Simulation summary

Compound & Space group & Functional & Remark & Result \\
\hline
BaInAsO & Pmc2$_{1}$, no. 26 & HSE06 + spin-orbit coupling & - & S (undoped, 600 K) -329 uV/K; S (undoped, 900 K) -227 uV/K \\
ZnPt$_{3}$O$_{6}$ & Cmmm, no. 65 & r2SCAN + spin-orbit coupling & The undoped crystal's own electrons and holes change the coefficient by 10 μV/K or more up to 10¹⁹ per cm³ at 600 K and up to 10²⁰ at 900 K, and the second set's often at heavier doping and lower temperature too. Those values hang on the gap, and on giving electrons and holes the same relaxation time. r2SCAN usually makes a gap too narrow. HSE06 gives these bands a gap of 1.12 eV & Seebeck coefficient S$_{c}$ of the undoped material at 300 K 773 uV/K; Seebeck coefficient S$_{c}$ of the undoped material at 600 K 418 uV/K; Seebeck coefficient S$_{c}$ of the undoped material at 900 K 291 uV/K \\
NaCl-type TbN & - & hybrid DFT (HSE06) & - & S (undoped, 600 K) -260 uV/K; S (undoped, 900 K) -177 uV/K \\
Nb3TeCl7 & P-3m1 & r2SCAN + spin-orbit coupling & The undoped crystal's own electrons and holes change the coefficient by 10 μV/K or more up to 10¹⁸ per cm³ at 600 K and up to 10²⁰ at 900 K, and the second set's often at heavier doping and lower temperature too. Those values, of which some even have their sign reversed, hang on the gap, and on giving electrons and holes the same relaxation time. r2SCAN usually makes a gap too narrow. HSE06 gives these bands a gap of 1.57 eV; The holes are so heavy that they may hop rather than move in bands, which the calculation assumes & intrinsic Seebeck coefficient along the a axis at 600 K -170 uV/K; intrinsic Seebeck coefficient along the a axis at 900 K -190 uV/K \\
ottemannite Sn$_{2}$S$_{3}$ & - & HSE06 + spin-orbit coupling & - & S (undoped, 600 K) -233 uV/K; S (undoped, 900 K) -166 uV/K \\
AgAuP$_{3}$ & C2/m, no. 12 & r2SCAN + spin-orbit coupling & The undoped crystal's own electrons and holes change the coefficient by 10 μV/K or more up to 10¹⁸ per cm³ at 300 K, up to 10¹⁹ at 600 K and up to 10²⁰ at 900 K, and the second set's often at heavier doping and lower temperature too. Those values, of which some even have their sign reversed, hang on the gap, and on giving electrons and holes the same relaxation time. r2SCAN usually makes a gap too narrow. HSE06 gives these bands a gap of 0.56 eV & thermoelectric power of the undoped crystal along its lowest-resistivity direction at 300 K -285 uV/K; thermoelectric power of the undoped crystal along its lowest-resistivity direction at 600 K -195 uV/K; thermoelectric power of the undoped crystal along its lowest-resistivity direction at 900 K -170 uV/K; undoped Seebeck coefficient along the second-best conducting direction at 300 K 11 uV/K; undoped Seebeck coefficient along the second-best conducting direction at 600 K 35 uV/K; undoped Seebeck coefficient along the second-best conducting direction at 900 K 43 uV/K \\
Cu$_{3}$NbTe$_{3}$S & R3m, no. 160 & HSE06 + spin-orbit coupling & - & intrinsic Seebeck coefficient along the a axis at 900 K 408 uV/K; Seebeck coefficient S$_{c}$ of the undoped material at 900 K 306 uV/K \\
WSeS & P$\bar{3}$m1, no. 164 & r2SCAN + spin-orbit coupling & The undoped crystal's own electrons and holes change the coefficient by 10 μV/K or more up to 10¹⁸ per cm³ at 900 K, and the second set's often at heavier doping and lower temperature too. Those values hang on the gap, and on giving electrons and holes the same relaxation time. r2SCAN usually makes a gap too narrow. HSE06 gives these bands a gap of 1.33 eV & S (undoped, 600 K) -206 uV/K; S (undoped, 900 K) -151 uV/K \\
monoclinic Cu$_{2}$GeS$_{3}$ & Cc, no. 9 & r2SCAN + spin-orbit coupling & The undoped crystal's own electrons and holes change the coefficient by 10 μV/K or more up to 10¹⁹ per cm³ at 600 K and up to 10¹⁹ at 900 K, and the second set's often at heavier doping and lower temperature too. Those values, of which some even have their sign reversed, hang on the gap, and on giving electrons and holes the same relaxation time. r2SCAN usually makes a gap too narrow. HSE06 gives these bands a gap of 1.20 eV & S (undoped, 300 K) -409 uV/K; S (undoped, 600 K) -189 uV/K; S (undoped, 900 K) -102 uV/K \\
MgGeAs$_{2}$ & I$\bar{4}$2d, no. 122 & r2SCAN + spin-orbit coupling & - & intrinsic Seebeck coefficient along the a axis at 600 K -580 uV/K; intrinsic Seebeck coefficient along the a axis at 900 K -303 uV/K; Seebeck coefficient S$_{c}$ of the undoped material at 600 K -464 uV/K; Seebeck coefficient S$_{c}$ of the undoped material at 900 K -231 uV/K \\
SrYAgTe$_{2}$Se & Cmcm, no. 63 & r2SCAN + spin-orbit coupling & The undoped crystal's own electrons and holes change the coefficient by 10 μV/K or more up to 10¹⁸ per cm³ at 900 K, and the second set's often at heavier doping and lower temperature too. Those values hang on the gap, and on giving electrons and holes the same relaxation time. r2SCAN usually makes a gap too narrow. HSE06 gives these bands a gap of 1.37 eV & intrinsic Seebeck coefficient along the a axis at 600 K -65 uV/K; intrinsic Seebeck coefficient along the a axis at 900 K -112 uV/K; S$_{b}$ (undoped, 600 K) 207 uV/K; S$_{b}$ (undoped, 900 K) 184 uV/K; Seebeck coefficient S$_{c}$ of the undoped material at 600 K -37 uV/K; Seebeck coefficient S$_{c}$ of the undoped material at 900 K -39 uV/K \\
orthorhombic AuTe2I & Pmma, No. 51 & HSE06 + spin-orbit coupling & - & Seebeck coefficient S$_{c}$ of the undoped material at 300 K -47 uV/K; Seebeck coefficient S$_{c}$ of the undoped material at 600 K -76 uV/K; Seebeck coefficient S$_{c}$ of the undoped material at 900 K -88 uV/K \\
BiCuPtS3 & P212121 & r2SCAN + spin-orbit coupling & The undoped crystal's own electrons and holes change the coefficient by 10 μV/K or more up to 10¹⁹ per cm³ at 600 K and up to 10²⁰ at 900 K, and the second set's often at heavier doping and lower temperature too. Those values, of which some even have their sign reversed, hang on the gap, and on giving electrons and holes the same relaxation time. r2SCAN usually makes a gap too narrow & intrinsic Seebeck coefficient along the a axis at 300 K -256 uV/K \\
ErNiBC & P4/nmm & r2SCAN + spin-orbit coupling & The undoped crystal's own electrons and holes change the coefficient by 10 μV/K or more up to 10²¹ per cm³ at 300 K, up to 10²¹ at 600 K and up to 10²¹ at 900 K, and the second set's often at heavier doping and lower temperature too. Those values, of which some even have their sign reversed, hang on the overlap, and on giving electrons and holes the same relaxation time. r2SCAN can close a real gap & S (undoped, 300 K) -2 uV/K; S (undoped, 600 K) -4 uV/K; S (undoped, 900 K) -7 uV/K \\
CaB$_{6}$ & Pm$\bar{3}$m, no. 221 & r2SCAN + spin-orbit coupling & The undoped crystal's own electrons and holes change the coefficient by 10 μV/K or more up to 10²⁰ per cm³ at 300 K, up to 10²⁰ at 600 K and up to 10²⁰ at 900 K, and the second set's often at heavier doping and lower temperature too. Those values hang on the overlap, and on giving electrons and holes the same relaxation time. r2SCAN can close a real gap. HSE06 gives these bands a gap of 0.37 eV & S (undoped, 300 K) 17 uV/K; S (undoped, 600 K) 18 uV/K; S (undoped, 900 K) 16 uV/K \\
NaCu3Te2 & R-3m & HSE06 + spin-orbit coupling & - & intrinsic Seebeck coefficient along the a axis at 600 K -193 uV/K; intrinsic Seebeck coefficient along the a axis at 900 K -152 uV/K; Seebeck coefficient S$_{c}$ of the undoped material at 600 K -762 uV/K; Seebeck coefficient S$_{c}$ of the undoped material at 900 K -601 uV/K \\
Ba$_{2}$LaSnS$_{5}$ & Cmc2$_{1}$, no. 36 & r2SCAN + spin-orbit coupling & The undoped crystal's own electrons and holes change the coefficient by 10 μV/K or more up to 10²¹ per cm³ at 300 K, up to 10²¹ at 600 K and up to 10²¹ at 900 K, and the second set's often at heavier doping and lower temperature too. Those values, of which some even have their sign reversed, hang on the overlap, and on giving electrons and holes the same relaxation time. r2SCAN can close a real gap. HSE06 gives these bands no gap & Seebeck coefficient S$_{c}$ of the undoped material at 300 K 14 uV/K; Seebeck coefficient S$_{c}$ of the undoped material at 600 K 27 uV/K; Seebeck coefficient S$_{c}$ of the undoped material at 900 K 35 uV/K \\
Ag5(AsO4)F2 & Amm2 & r2SCAN + spin-orbit coupling & The undoped crystal's own electrons and holes change the coefficient by 10 μV/K or more up to 10²⁰ per cm³ at 300 K, up to 10²⁰ at 600 K and up to 10²¹ at 900 K, and the second set's often at heavier doping and lower temperature too. Those values, of which some even have their sign reversed, hang on the gap, and on giving electrons and holes the same relaxation time. r2SCAN usually makes a gap too narrow. HSE06 gives these bands a gap of 1.15 eV & intrinsic Seebeck coefficient along the a axis at 300 K -31 uV/K; intrinsic Seebeck coefficient along the a axis at 600 K -28 uV/K; intrinsic Seebeck coefficient along the a axis at 900 K -39 uV/K; S$_{b}$ (undoped, 300 K) -166 uV/K; S$_{b}$ (undoped, 600 K) -136 uV/K; S$_{b}$ (undoped, 900 K) -129 uV/K \\
Sr$_{4}$SbNTe & Cmcm, no. 63 & HSE06 + spin-orbit coupling & - & intrinsic Seebeck coefficient along the a axis at 600 K -288 uV/K; intrinsic Seebeck coefficient along the a axis at 900 K -191 uV/K; S$_{b}$ (undoped, 600 K) -44 uV/K; S$_{b}$ (undoped, 900 K) -108 uV/K; Seebeck coefficient S$_{c}$ of the undoped material at 600 K -224 uV/K; Seebeck coefficient S$_{c}$ of the undoped material at 900 K -169 uV/K \\
BaSi & Cmcm, no. 63 & HSE06 + spin-orbit coupling & - & S (undoped, 300 K) -3 uV/K; S (undoped, 600 K) -2 uV/K; S (undoped, 900 K) -4 uV/K \\
SrY$_{2}$S$_{4}$ & Cmcm, no. 63 & r2SCAN + spin-orbit coupling & - & intrinsic Seebeck coefficient along the a axis at 900 K -796 uV/K; S$_{b}$ (undoped, 900 K) -637 uV/K \\
PtSnSe$_{4}$ & C2/m, no. 12 & HSE06 + spin-orbit coupling & - & S (undoped, 600 K) 164 uV/K; S (undoped, 900 K) 115 uV/K \\
YbAgBi & P6$_{3}$mc, no. 186 & r2SCAN + spin-orbit coupling & The undoped crystal's own electrons and holes change the coefficient by 10 μV/K or more up to 10²¹ per cm³ at 300 K, up to 10²¹ at 600 K and up to 10²¹ at 900 K, and the second set's often at heavier doping and lower temperature too. Those values, of which some even have their sign reversed, hang on the overlap, and on giving electrons and holes the same relaxation time. r2SCAN can close a real gap & S (undoped, 300 K) -58 uV/K; S (undoped, 600 K) -77 uV/K; S (undoped, 900 K) -83 uV/K \\
YIrGe$_{2}$ & Immm, no. 71 & HSE06 + spin-orbit coupling & - & S (undoped, 300 K) -6 uV/K; S (undoped, 600 K) -10 uV/K; S (undoped, 900 K) -12 uV/K \\
ordered Ba$_{1.5}$Sr$_{0.5}$Sn & Ibam, no. 72 & r2SCAN + spin-orbit coupling & The undoped crystal's own electrons and holes change the coefficient by 10 μV/K or more up to 10¹⁸ per cm³ at 300 K, up to 10¹⁹ at 600 K and up to 10²⁰ at 900 K, and the second set's often at heavier doping and lower temperature too. Those values hang on the gap, and on giving electrons and holes the same relaxation time. r2SCAN usually makes a gap too narrow & S (undoped, 300 K) -98 uV/K; S (undoped, 600 K) -25 uV/K \\
ZrGeTeSe$_{3}$ & Cmc2$_{1}$, no. 36 & r2SCAN + spin-orbit coupling & The undoped crystal's own electrons and holes change the coefficient by 10 μV/K or more up to 10¹⁸ per cm³ at 600 K and up to 10¹⁹ at 900 K, and the second set's often at heavier doping and lower temperature too. Those values hang on the gap, and on giving electrons and holes the same relaxation time. r2SCAN usually makes a gap too narrow. HSE06 gives these bands a gap of 0.86 eV & S (undoped, 300 K) 15 uV/K; S (undoped, 600 K) 5 uV/K; S (undoped, 900 K) 9 uV/K \\
GaAl$_{2}$As$_{3}$ & Cc, no. 9 & r2SCAN + spin-orbit coupling & - & thermoelectric power of the undoped crystal along its lowest-resistivity direction at 900 K -252 uV/K; undoped Seebeck coefficient along the second-best conducting direction at 900 K -194 uV/K; intrinsic S at T = 900 K along the principal axis with the smallest σ -161 uV/K \\
CdSnSbP & Cc, no. 9 & r2SCAN + spin-orbit coupling & The undoped crystal's own electrons and holes change the coefficient by 10 μV/K or more up to 10¹⁸ per cm³ at 600 K and up to 10¹⁹ at 900 K, and the second set's often at heavier doping and lower temperature too. Those values, of which some even have their sign reversed, hang on the gap, and on giving electrons and holes the same relaxation time. r2SCAN usually makes a gap too narrow. HSE06 gives these bands a gap of 0.56 eV & S (undoped, 300 K) -299 uV/K; S (undoped, 600 K) -168 uV/K; S (undoped, 900 K) -121 uV/K \\